We ran r2SCAN+rVV10 on a film of hexagonal MoP(10-11) on hexagonal LaSeF(10-10) and found that its shortest distance across is 2.10 Å and its interface dipole is 0.62 eV.